Calculated properties

According to r2SCAN meta-GGA, CaTe (P63/mmc) has a magnetization M of 0.00 μ_B/atom.

According to PBEsol+SOC, CeLi2In (Fm-3m) has a magnetization M of 0.21 μ_B/atom.

According to GGA-PBEsol, ScFeAu4 (P4/mmm) has a magnetization M of 0.51 μ_B/atom.

At the r2SCAN meta-GGA level, Fe3Ni12Zn (P4/mmm) shows a magnetization M of 1.07 μ_B/atom.

According to HISS, U2PN2 (P-3m1) has a magnetization M of 0.60 μ_B/atom.

At the HSE06 hybrid DFT level, NaLa6OsI12 (R-3) shows a magnetization M of 0.00 μ_B/atom.

According to r2SCAN meta-GGA, Li8NbO6 (P-1) has a magnetization M of 0.00 μ_B/atom.

According to r2SCAN+rVV10, K2MnSe2 (Ibam) has a magnetization M of 0.00 μ_B/atom.